{"formula": "Ca2Cu4Zn3Ga", "sg": "P-4m2", "xc": "DFT-r2SCAN", "4p-projected electron count per Ga site in the occupied bands": 3.2, "DOS-weighted average of E − EF over occupied Ga 4p states [eV]": -2.67}
{"formula": "NiCu4Sn", "sg": "Pmmn", "xc": "DFT-r2SCAN", "5p-projected electron count per Sn site in the occupied bands": 3.3, "DOS-weighted average of E − EF over occupied Sn 5p states [eV]": -4.41}
{"formula": "monoclinic Li₃LaBi₂S₆", "sg": "No. 12", "xc": "DFT-r2SCAN", "3p-projected electron count per S site in the occupied bands": 4.9, "occupied S 3p band center relative to the valence band maximum [eV]": -2.04}
{"formula": "monoclinic Sr₂Pd₂Sn", "sg": "No. 15", "xc": "DFT-r2SCAN", "4d-projected electron count per Pd site in the occupied bands": 9.5, "DOS-weighted average of E − EF over occupied Pd 4d states [eV]": -2.94, "5s-projected electron count per Sn site in the occupied bands": 1.6, "DOS-weighted average of E − EF over occupied Sn 5s states [eV]": -7.43, "5p-projected electron count per Sn site in the occupied bands": 3.4, "DOS-weighted average of E − EF over occupied Sn 5p states [eV]": -2.40}
{"formula": "BaNiPdO4", "sg": "Imma", "xc": "r2SCAN+U", "5p-projected electron count per Ba site in the occupied bands": 5.7, "occupied Ba 5p band center relative to the valence band maximum [eV]": -11.16, "3d-projected electron count per Ni site in the occupied bands": 8.2, "occupied Ni 3d band center relative to the valence band maximum [eV]": -3.32, "4d-projected electron count per Pd site in the occupied bands": 7.9, "occupied Pd 4d band center relative to the valence band maximum [eV]": -4.13}
{"formula": "tetragonal Ca₂Pd₄ZnSi₃", "sg": "No. 115", "xc": "DFT-r2SCAN", "4d-projected electron count per Pd site in the occupied bands": 9.4, "DOS-weighted average of E − EF over occupied Pd 4d states [eV]": -3.92, "3d-projected electron count per Zn site in the occupied bands": 10, "DOS-weighted average of E − EF over occupied Zn 3d states [eV]": -7.56, "3p-projected electron count per Si site in the occupied bands": 3.2, "DOS-weighted average of E − EF over occupied Si 3p states [eV]": -3.25}
{"formula": "orthorhombic iron(II) telluride", "sg": "No. 67", "xc": "r2SCAN+rVV10", "3d-projected electron count per Fe site in the occupied bands": 6.6, "occupied Fe 3d band center relative to the valence band maximum [eV]": -3.13, "5s-projected electron count per Te site in the occupied bands": 1.9, "occupied Te 5s band center relative to the valence band maximum [eV]": -11.75, "5p-projected electron count per Te site in the occupied bands": 4.5, "occupied Te 5p band center relative to the valence band maximum [eV]": -3.31}
{"formula": "Ti2PdPtSn2", "sg": "Pm", "xc": "DFT-r2SCAN", "5s-projected electron count per Sn site in the occupied bands": 1.4, "occupied Sn 5s band center relative to the valence band maximum [eV]": -7.63, "5p-projected electron count per Sn site in the occupied bands": 3.1, "occupied Sn 5p band center relative to the valence band maximum [eV]": -2.71}
{"formula": "orthorhombic KNaPdTe₂", "sg": "No. 36", "xc": "r2SCAN+rVV10", "5p-projected electron count per Te site in the occupied bands": 4.7, "occupied Te 5p band center relative to the valence band maximum [eV]": -2.06}
{"formula": "monoclinic Li₂CoSnO₄", "sg": "No. 5", "xc": "r2SCAN+U", "3d-projected electron count per Co site in the occupied bands": 7.2, "occupied Co 3d band center relative to the valence band maximum [eV]": -2.48, "5s-projected electron count per Sn site in the occupied bands": 0.6, "occupied Sn 5s band center relative to the valence band maximum [eV]": -7.27, "5p-projected electron count per Sn site in the occupied bands": 0.9, "occupied Sn 5p band center relative to the valence band maximum [eV]": -5.04}
{"formula": "orthorhombic YScSn₂", "sg": "No. 26", "xc": "DFT-r2SCAN", "5p-projected electron count per Sn site in the occupied bands": 3.0, "DOS-weighted average of E − EF over occupied Sn 5p states [eV]": -2.65}
{"formula": "orthorhombic Mg₈In₃Bi₂", "sg": "No. 65", "xc": "DFT-r2SCAN", "6p-projected electron count per Bi site in the occupied bands": 4.8, "DOS-weighted average of E − EF over occupied Bi 6p states [eV]": -3.04}
{"formula": "orthorhombic CuAg₂Zn₃", "sg": "No. 65", "xc": "DFT-r2SCAN", "3d-projected electron count per Cu site in the occupied bands": 9.8, "DOS-weighted average of E − EF over occupied Cu 3d states [eV]": -3.35, "4d-projected electron count per Ag site in the occupied bands": 9.9, "DOS-weighted average of E − EF over occupied Ag 4d states [eV]": -5.44, "3d-projected electron count per Zn site in the occupied bands": 10, "DOS-weighted average of E − EF over occupied Zn 3d states [eV]": -7.80}
{"formula": "MgNiF4", "sg": "I41md", "xc": "r2SCAN+U", "3d-projected electron count per Ni site in the occupied bands": 8.1, "occupied Ni 3d band center relative to the valence band maximum [eV]": -1.49, "2p-projected electron count per F site in the occupied bands": 5.8, "occupied F 2p band center relative to the valence band maximum [eV]": -3.02}
{"formula": "rhombohedral Y₂Rh₃Ge", "sg": "No. 166", "xc": "DFT-r2SCAN", "4d-projected electron count per Y site in the occupied bands": 2.0, "DOS-weighted average of E − EF over occupied Y 4d states [eV]": -2.63, "4d-projected electron count per Rh site in the occupied bands": 8.4, "DOS-weighted average of E − EF over occupied Rh 4d states [eV]": -2.58, "4s-projected electron count per Ge site in the occupied bands": 1.3, "DOS-weighted average of E − EF over occupied Ge 4s states [eV]": -9.68}
{"formula": "Ba2CaAu4Ge3", "sg": "P-4m2", "xc": "DFT-r2SCAN", "4p-projected electron count per Ge site in the occupied bands": 3.5, "DOS-weighted average of E − EF over occupied Ge 4p states [eV]": -2.67}